Simulation summary

Task: estimate the r2SCAN+D3(BJ) result for HfSn2Te6 (C2/m).
Answer: cell volume V 581.2 Å³ and number of formula units Z 2

Q: What does GGA-PBEsol give for Ga4Al3As7 (R3m)?
A: The cell volume V (hexagonal axes) is 955.0 Å³ and the number of atoms in the cell is 42.

Q: What does GGA-PBE give for TiHfCN (P4/mmm)?
A: The cell volume V is 44.74 Å³ and the number of atoms in the cell is 4.

Task: estimate the r²SCAN result for ScBO3 (Cmcm).
Answer: cell volume V 569.4 Å³, number of atoms in the cell 60 and volume per atom 9.490 Å³

Q: What does GGA-PBEsol give for Hf2ZrTiO8 (Pm)?
A: The cell volume V is 132.6 Å³ and the number of atoms in the cell is 12.

Q: What does GGA-PBE give for Co3NiSb2As6 (P2/m)?
A: The cell volume V (12 atoms) is 206.5 Å³ and the volume per atom is 17.21 Å³.

Task: estimate the DFT-LDA result for Zr3TiO (Pm-3m).
Answer: cell volume V 84.10 Å³ and number of formula units Z 1

Q: What does EAM (force field) give for Ta4Pt (P-1)?
A: The cell volume V is 88.99 Å³, the number of atoms in the cell is 5 and the volume per atom is 17.80 Å³.

Q: What does r2SCAN+rVV10 give for BiMnIn2S6 (P21/m)?
A: The cell volume V (20 atoms) is 485.6 Å³.

Task: estimate the r²SCAN result for Fe6Si5 (C2/m).
Answer: cell volume V 513.0 Å³, number of formula units Z 4 and volume per atom 11.66 Å³

Task: estimate the r²SCAN result for Hf2ZrGe2 (Cmmm).
Answer: cell volume V 380.0 Å³, number of atoms in the cell 20 and volume per atom 19.00 Å³

Q: What does N12-SX give for Cs2RbAsF6 (Fm-3m)?
A: The cell volume V is 846.6 Å³, the number of atoms in the cell is 40 and the volume per atom is 21.16 Å³.

Task: estimate the r²SCAN result for Cu2Nb4O11 (Cc).
Answer: cell volume V 843.9 Å³, number of formula units Z 4 and volume per atom 12.41 Å³

Task: estimate the r2SCAN+rVV10 result for Rb3Mg2NpSe6 (C2/m).
Answer: cell volume V (Z = 2) 675.4 Å³

Q: What does GGA-PBE give for KBiF6 (P42/mcm)?
A: The cell volume V (16 atoms) is 309.6 Å³ and the volume per atom is 19.35 Å³.

Q: What does r²SCAN give for Ruddlesden-Popper Sr3Cr2O7?
A: The cell volume V is 290.9 Å³, the number of atoms in the cell is 24 and the volume per atom is 12.12 Å³.

Task: estimate the r²SCAN result for ZrV3S6 (P6322).
Answer: cell volume V 362.6 Å³ and number of atoms in the cell 20

Task: estimate the r²SCAN result for Sr2PdCu4Si3 (P-4m2).
Answer: cell volume V 175.1 Å³ and number of atoms in the cell 10

Q: What does GGA-PBEsol give for Ce2AgAuSi2 (P3m1)?
A: The cell volume V is 126.8 Å³, the number of formula units Z is 1 and the volume per atom is 21.14 Å³.

Task: estimate the r2SCAN+D4 result for TeS7Cl2 (Cm).
Answer: cell volume V 608.4 Å³ and number of formula units Z 2

Q: What does r2SCAN+rVV10 give for Li2BaAs2 (I4/mmm)?
A: The cell volume V (Z = 2) is 217.2 Å³.

Q: What does r²SCAN give for La2Pd4AuP3 (P-4m2)?
A: The cell volume V (Z = 1) is 186.9 Å³ and the volume per atom is 18.69 Å³.

Task: estimate the HSE06+D3(BJ) result for MoVS4 (P2/m).
Answer: cell volume V (Z = 1) 95.92 Å³

Q: What does GGA-PBEsol give for W2MoS9 (Cmmm)?
A: The cell volume V is 654.4 Å³ and the number of atoms in the cell is 24.